First-principles data

We ran DFT-r2SCAN on monoclinic Sr$_{2}$YbTaO$_{6}$ (space group P2$_{1}$/c) and found that its total magnetic moment per atom is 0.00 μB/atom.